First-principles data

When Al2TiS4 [Pnma] is calculated with HSE06+D3, the volume of the conventional unit cell is 510.7 Å³ and the number of atoms in the cell is 28.
We ran r2SCAN+D4 on Br3IrTe6 [R-3c, no. 167] and found that its volume of the unit cell (hexagonal axes) is 2092 Å³ and its number of formula units Z is 6.